Simulation summary

When Pt3In (P63/mmc) is calculated with DFT (r2SCAN), the hull distance is 51 meV/atom, the cohesive energy (E_coh) is 5.24 eV atom⁻¹, the DOS at EF is 0.83 per eV per atom, the band value of the electronic specific heat coefficient is 7.80 mJ/(mol K²), the mass density is 17.88 g/cm³ and the DFT+SOC formation energy is -0.349 eV atom⁻¹. In experiments on Pt3In (Cu3Au type, Pm-3m), the Sommerfeld coefficient is 8.28 mJ/(mol K²). In experiments on Pt3In (yixunite, Pm-3m), the density is 18.33 g/cm³ (given as specific gravity).

We ran DFT (r2SCAN) on Au3 Te4 V1 (P4̄3m) and found that its lowest ω_opt(Γ) (< 0 if imaginary) is 33.41 cm^-1, its mode-averaged Grüneisen parameter at room temperature is 0.659, its molar heat capacity at constant pressure and 300 K is 193.92 J/(mol K) and its absolute entropy at 298.15 K is 364.80 J/(mol K).

When HfGa2Al8 (Immm) is calculated with DFT (r2SCAN), the hull distance is 67 meV/atom, the cohesive energy (E_coh) is 3.80 eV atom⁻¹, the DOS at EF is 0.37 per eV per atom, the band value of the electronic specific heat coefficient is 9.7 mJ/(mol K²), the mass density is 4.62 g/cm³ and the DFT+SOC formation energy is -0.097 eV atom⁻¹.

We ran r2SCAN+rVV10 on As1 Bi1 Sr1 (Cmcm) and found that its hull distance is 43 meV/atom, its cohesive energy (E_coh) is 3.34 eV atom⁻¹, its DOS at EF is 0.41 per eV per atom, its band value of the electronic specific heat coefficient is 2.91 mJ/(mol K²), its mass density is 6.85 g/cm³ and its DFT+SOC formation energy is -0.825 eV atom⁻¹.

When Au1 Ni1 Te1 (F4̄3m) is calculated with PBEsol+DMFT, the γ is 4.761 mJ/(mol K²).

We ran DFT (r2SCAN) on Fe3 Ni13 (Amm2) and found that its hull distance is 75 meV/atom, its cohesive energy (E_coh) is 4.68 eV atom⁻¹, its DOS at EF is 0.93 per eV per atom, its band value of the electronic specific heat coefficient is 34.9 mJ/(mol K²) and its mass density is 8.96 g/cm³.

When Ag2CdZn3Ga2S8 (P1) is calculated with DFT (r2SCAN), the Cv (T = 50 K) is 117 J/(mol K), the Cv (T = 100 K) is 221 J/(mol K), the Cv (T = 200 K) is 328 J/(mol K), the Cv (T = 298 K) is 363 J/(mol K), the Cv (T = 600 K) is 389 J/(mol K) and the Cv (T = 1000 K) is 395 J/(mol K).

When RhAs (Pnma) is calculated with PBEsol+DMFT, the γ is 2.136 mJ/(mol K²).

We ran DFT (r2SCAN) on Hf1 Rh1 Si2 (Cmcm) and found that its hull distance is 101 meV/atom, its cohesive energy (E_coh) is 6.04 eV atom⁻¹, its DOS at EF is 0.47 per eV per atom, its band value of the electronic specific heat coefficient is 4.40 mJ/(mol K²), its mass density is 8.95 g/cm³ and its DFT+SOC formation energy is -0.752 eV atom⁻¹.

When CaCdSn2Se4 (P2/m) is calculated with r2SCAN+rVV10, the hull distance is 81 meV/atom, the cohesive energy (E_coh) is 3.58 eV atom⁻¹, the DOS at EF is 0.007 per eV per atom, the band value of the electronic specific heat coefficient is 0.144 mJ/(mol K²), the mass density is 5.67 g/cm³ and the DFT+SOC formation energy is -0.916 eV atom⁻¹.

We ran DFT (r2SCAN) on Hf1 Mn4 V1 (R3m) and found that its hull distance is 140 meV/atom, its cohesive energy (E_coh) is 4.03 eV atom⁻¹, its DOS at EF is 0.75 per eV per atom, its band value of the electronic specific heat coefficient is 10.56 mJ/(mol K²), its mass density is 8.37 g/cm³ and its DFT+SOC formation energy is -0.038 eV atom⁻¹.

When tialite (aluminium titanate) (Al2TiO5) is calculated with r2SCAN, harmonic, at constant volume, the constant-volume heat capacity at 298 K (r2SCAN, harmonic approximation) is 134.4 J/(mol K). In the lab, it shows a heat capacity of 130 J/(mol K) (ceramic, 298 K).

We ran r2SCAN+rVV10 on amorphous La₀.₅Zr₀.₅O₁.₀₇N₀.₄₆ (remark: a learned potential made the glass) and found that its phonon entropy at room temperature is 2.77 k_B per atom and its ZPE is 58.2 meV/atom.

When Pt2 Ru1 (P3̄m1) is calculated with PET-OMAD-S (machine-learned potential), the lowest ω_opt(Γ) (< 0 if imaginary) is 81.46 cm^-1, the coefficient of linear expansion at room temperature averaged over the three principal axes is 8.393 ×10⁻⁶ K⁻¹, the α⊥c(300 K) is 8.328 ×10⁻⁶ K⁻¹, the linear thermal expansion coefficient parallel to the c axis at room temperature is 8.523 ×10⁻⁶ K⁻¹, the mode-averaged Grüneisen parameter at room temperature is 2.589 and the molar heat capacity at constant pressure and 300 K is 73.14 J/(mol K).

We ran DFT (PBEsol) on ordered Cd₀.₅Hg₀.₂₅Zn₀.₂₅Se (P4̄m2) and found that its lowest ω_opt(Γ) (< 0 if imaginary) is 21.04 cm^-1, its coefficient of linear expansion at room temperature averaged over the three principal axes is 4.251 ×10⁻⁶ K⁻¹, its mode-averaged Grüneisen parameter at room temperature is 0.471, its molar heat capacity at constant pressure and 300 K is 48.16 J/(mol K) and its absolute entropy at 298.15 K is 86.44 J/(mol K).

We ran PBEsol+DMFT on CrCo3S4 (P-43m) and found that its γ is 21.656 mJ/(mol K²).